Calculated properties

Task: estimate the r²SCAN result for the Zr-V-Ni compound ZrVNi (No. 74).
Answer: saturation magnetization 0.12 T and spin polarization at the Fermi level 16 %

Task: estimate the r²SCAN result for the Fe-Ni-Ir compound Fe4Ni7Ir (No. 2).
Answer: saturation magnetization 1.48 T and spin polarization at the Fermi level -61 %